DFT results

According to r2SCAN meta-GGA, orthorhombic PdMg₂La [Cmcm] has an interband ε2 at 3 eV of 7.9 and an interband ε2 at 5 eV of 6.0. At the r2SCAN meta-GGA level, the 121Sb Mössbauer resonance in tetragonal ZnAu₆Sb [P4/mmm] shows a δ(Sb) relative to InSb of -2.87 mm/s, a Sb quadrupole coupling constant of -4.12 mm/s, an EFG Vzz (Sb) of 9.40 ×10²¹ V/m² and an EFG asymmetry parameter η at the Sb site of 0.00. At the r²SCAN+rVV10 with HSE06 band edges level, the tetragonal AlGaAs₂(112) [zincblende (110)]/tetragonal AlInP₂(100) [zincblende (110)] interface, lattice match 4 (remark: not checked against measurements) shows a valence band offset ΔEv (positive if lower in AlInP₂) of 0.44 eV and a conduction band offset ΔEc (positive if lower in AlInP₂) of 0.01 eV. At the r²SCAN+rVV10 level, KI2Br6 [C2/c] shows an I-5p N(EF) per eV per I atom of 0.56 and a Br-4p N(EF) per eV per Br atom of 0.21.